First-principles data

| formula | symmetry | case | theory | remark | result |
|---|---|---|---|---|---|
| RbTbSnBr₆ | P312, trigonal | - | r2SCAN+rVV10 | 4f levels left out | energy above the convex hull 39 meV per atom; calculated density 4.07 g/cm³; formation energy E_f calculated with spin–orbit coupling (SOC) -1.656 eV atom⁻¹ |
| CuCd₂GaS₄ | Cm, monoclinic | CB electrons | r2SCAN with spin–orbit coupling | The undoped crystal's own electrons and holes change the coefficient by 10 μV/K or more up to 10¹⁸ per cm³ at 600 K and up to 10¹⁹ at 900 K, and the second set's often at heavier doping and lower temperature too. Those values hang on the gap, and on giving electrons and holes the same relaxation time. r2SCAN usually makes a gap too narrow. HSE06 gives these bands a gap of 1.13 eV | Seebeck coefficient α for a doping density of 1e+18/cm³ at 300 K -249 μV/K; Seebeck coefficient α for a doping density of 1e+19/cm³ at 300 K -97 μV/K; Seebeck coefficient α for a doping density of 1e+20/cm³ at 300 K -33 μV/K |
| Nb₄Ni₄Si₇ | I4/mmm, tetragonal | - | r2SCAN meta-GGA | - | average Bader volume of Nb 14.0 Å^3; average Bader volume of Ni 11.6 Å^3; average Bader volume of Si 13.4 Å^3 |
| Sc₃PtGa₃Ge₂ | P6̄2m, hexagonal | - | r2SCAN meta-GGA | - | optical reflectivity R at 450 nm 55 %; optical reflectivity R at 550 nm 53 %; optical reflectivity R at 633 nm 51 %; optical reflectivity R at 650 nm 50 % |
| CoCu3 | Pm-3m | spins tetrahedral | HSE06 hybrid DFT | doubtful | relative energy vs. the run started with all spins parallel -9.423 meV per Co atom |
| Ba₇Ti(BO₃)₆ | R3̄, rhombohedral | temperature: 600 K | r2SCAN meta-GGA | - | cubic anharmonic force as a percentage of the harmonic force at classical thermal displacements 20; percentage of the inverse lifetime of heat-carrying phonons due to four-phonon collisions 20; percent of lattice heat conduction due to interband phonon tunneling 57 |
| ZrIr₂Zn | Fm3̄m, cubic | 193Ir nuclear gamma resonance (NGR) spectrum | r2SCAN meta-GGA | - | δIS (Ir, rel. to Ir metal) -0.11 mm/s; quadrupole splitting ΔEQ of Ir 0.00 mm/s |
| FeV3(PO4)6 | R3 | - | r2SCAN+U and HSE06 | - | high-frequency dielectric constant ε∞ 4.35; ε_ion 17.4; optical refractive index 2.08; refractive index anisotropy (Δn) 0.067; reflectivity below the band gap 0.124; electronic polarizability αe 54.1 Å³ per formula unit |